Computed values

| Crystal | Space group | Method | Remark | Relative energy vs. the I-4 ordering with 100% heteroatomic pairs [meV per atom] |
|---|---|---|---|---|
| BeNaAgSiSe4 | C2 | SOGGA | doubtful: it includes the strain energy of another functional's geometry | 30.10 |